Computed values

At the r2SCAN meta-GGA level, lead sulphite (PbSO3) (P21/m) shows a Pugh's ductility index (B/G) of 2.44, a P-wave velocity VP of 3.81 km s⁻¹, a transverse speed of sound of 1.96 km s⁻¹, an average elastic wave velocity vm of 2.20 km s⁻¹, a θD of 267 K and a minimum lattice thermal conductivity κ_min of 0.72 W/m-K.

At the MS-B86bl level, CaAg5 (P6/mmm) shows an enthalpy of formation of -0.18 eV/atom.

According to r2SCAN meta-GGA, the (103) surface of CaCo2Pt2 (I4/mmm) has a specific surface energy of 1.20 J/m².

According to HSE06 hybrid DFT, ScInTe3 (Cmc21) has a computed single-layer band gap of 1.25 eV.

At the r2SCAN meta-GGA level, ScGaAl (Pnma) shows a C11 of 161 GPa, a C12 of 68.0 GPa, a C13 of 38.9 GPa, a C22 of 147 GPa, a C23 of 70.1 GPa and a C33 of 164 GPa.

At the r2SCAN meta-GGA level, PdAu2Zn (P4/mmm) shows an incompressibility of 158 GPa.

According to DFT (PBEsol), LiAgTa2S6 (R3) has a V/N of 19.0 Å³ per atom.

According to r2SCAN meta-GGA, Nd3Os4Ge13 (Pm-3n) (remark: metallic, and in good metals electrons carry most of the heat) has a Pugh's ductility index (B/G) of 1.82, a P-wave velocity VP of 4.80 km s⁻¹, a transverse speed of sound of 2.71 km s⁻¹, an average elastic wave velocity vm of 3.01 km s⁻¹, a θD of 336 K and a minimum lattice thermal conductivity κ_min of 0.80 W/m-K.

At the N12 level, LiSr2RuO6 (I4/m) shows an enthalpy of formation of -1.81 eV/atom.

According to r2SCAN meta-GGA, Ba3Pt8Ga (R3m) has a worst-axis resistivity scaling figure of merit ρ0 × λ of 29.1 ×10⁻¹⁶ Ω m².

According to r2SCAN meta-GGA, MnGaCr4S8 (F-43m) (at a temperature of 600 K) has a percentage ratio of third-order to harmonic forces under classical thermal sampling of 26, a percentage contribution of four-phonon processes to the scattering of heat-carrying phonons of 6 and a percentage of κ_lat carried by phonon coherences of 6.

At the HSE06 hybrid DFT level, K3NdDy2O6 (C2/m) (remark: 4f levels left out) shows a computed band gap of 5.35 eV.